Formula	Space group	Case	Functional	Result
LaPdCuGa	No. 160	-	PBEsol+DMFT	linear specific heat coefficient γ 5.984 mJ/(mol K²)
SrMgAl	Pnma	-	DFT-r2SCAN	energy above the convex hull 47 meV/atom; crystal binding energy relative to isolated atoms 2.52 eV/atom; N(EF) 0.75 per eV per atom; unenhanced Sommerfeld coefficient γ 5.31 mJ/(mol K²); crystal density 2.66 g/cc
Rh5PtNi4	P3m1	-3.6% uniaxial strain along [0001]	PBEsol+DMFT	linear specific heat coefficient γ 69.88 mJ/(mol K²)
Y2Co5B2	No. 63	-	DFT-r2SCAN	energy above the convex hull 71 meV/atom; crystal binding energy relative to isolated atoms 5.20 eV/atom; N(EF) 0.57 per eV per atom; unenhanced Sommerfeld coefficient γ 12.15 mJ/(mol K²); crystal density 7.41 g/cc
Y2Hf3N6	No. 12	-	r2SCAN, harmonic, at constant volume	harmonic heat capacity CV at 298 K (r2SCAN) 214 J/(mol K)
CeDy2TmN4	P2/m	-	DFT-r2SCAN	energy above the convex hull 25 meV/atom; N(EF) 0.44 per eV per atom; unenhanced Sommerfeld coefficient γ 8.40 mJ/(mol K²); crystal density 9.71 g/cc; total magnetic moment without the 4f contributions of Dy and Tm 0.50 μB per formula unit
AgIn5O8	No. 216	-	DFT-r2SCAN	vibrational contribution to the entropy at 50 K 36 J/(mol K); vibrational contribution to the entropy at 100 K 101 J/(mol K); vibrational contribution to the entropy at 200 K 227 J/(mol K); vibrational contribution to the entropy at 298 K 330 J/(mol K); vibrational contribution to the entropy at 600 K 549 J/(mol K); vibrational contribution to the entropy at 1000 K 721 J/(mol K)
Zr6RuSi2	P-62m	-	PBEsol+DMFT	linear specific heat coefficient γ 24.687 mJ/(mol K²)
Ta3Cu	No. 65	-	PET-OMAD-S (machine-learned potential)	frequency of the lowest Γ-point optical mode (negative values denote imaginary frequencies) 59.81 cm^-1; average linear thermal expansion coefficient at 300 K 9.237 10⁻⁶/K; Grüneisen γ(300 K) 1.988; isobaric heat capacity at 300 K 97.96 J/(mol K); standard entropy at 298.15 K 157.72 J/(mol K)
Cr3Se3S	No. 8	-	DFT-r2SCAN	CV,m at 50 K 38.5 J/(mol K); CV,m at 100 K 100.8 J/(mol K); CV,m at 200 K 149.1 J/(mol K); CV,m at 298 K 162.4 J/(mol K); CV,m at 600 K 171.5 J/(mol K); CV,m at 1000 K 173.6 J/(mol K)
ordered In0.25Ga0.25Al0.5P	No. 38	-	DFT-PBEsol	frequency of the lowest Γ-point optical mode (negative values denote imaginary frequencies) 60.01 cm^-1; average linear thermal expansion coefficient at 300 K 3.919 10⁻⁶/K; Grüneisen γ(300 K) 0.569; isobaric heat capacity at 300 K 43.04 J/(mol K); standard entropy at 298.15 K 50.24 J/(mol K)
La2FeGaO6	No. 14	-	r2SCAN+U	vibrational contribution to the entropy at 50 K 14 J/(mol K); vibrational contribution to the entropy at 100 K 54 J/(mol K); vibrational contribution to the entropy at 200 K 143 J/(mol K); vibrational contribution to the entropy at 298 K 217 J/(mol K); vibrational contribution to the entropy at 600 K 373 J/(mol K); vibrational contribution to the entropy at 1000 K 495 J/(mol K)
LaZn2Ga	No. 194	-	DFT-r2SCAN	energy above the convex hull 89 meV/atom; crystal binding energy relative to isolated atoms 2.88 eV/atom; N(EF) 0.21 per eV per atom; unenhanced Sommerfeld coefficient γ 2.00 mJ/(mol K²); crystal density 6.76 g/cc
ZrNbAl4	F-43m	-	PBEsol+DMFT	linear specific heat coefficient γ 5.178 mJ/(mol K²)
Mn3FeIr12	Im-3m	-	PBEsol+DMFT	linear specific heat coefficient γ 77.02 mJ/(mol K²)
TaWB3	Cmcm	-	DFT-r2SCAN	energy above the convex hull 30 meV/atom; crystal binding energy relative to isolated atoms 7.47 eV/atom; N(EF) 0.27 per eV per atom; unenhanced Sommerfeld coefficient γ 3.15 mJ/(mol K²); crystal density 13.73 g/cc; E_form (SOC) -0.557 eV/atom